KNaO (space group P4/nmm), holes by r2SCAN + SOC => Seebeck coefficient at 300 K (doping 1e+18 per cm³) 732 μV/K, Seebeck coefficient at 300 K (doping 1e+19 per cm³) 534 μV/K, Seebeck coefficient at 300 K (doping 1e+20 per cm³) 339 μV/K, Seebeck coefficient at 300 K (doping 1e+21 per cm³) 165 μV/K
Bi2PdO4 (space group P4/ncc), holes by r2SCAN + SOC (remark: The undoped crystal's own electrons and holes change the coefficient by 10 μV/K or more up to 10¹⁹ per cm³ at 300 K, up to 10²⁰ at 600 K and up to 10²⁰ at 900 K, and the second set's often at heavier doping and lower temperature too. Those values hang on the gap, and on giving electrons and holes the same relaxation time. r2SCAN usually makes a gap too narrow. HSE06 gives these bands a gap of 1.43 eV) => Seebeck coefficient at 300 K (doping 1e+18 per cm³) 212 μV/K, Seebeck coefficient at 300 K (doping 1e+19 per cm³) 474 μV/K, Seebeck coefficient at 300 K (doping 1e+20 per cm³) 294 μV/K, Seebeck coefficient at 300 K (doping 1e+21 per cm³) 79 μV/K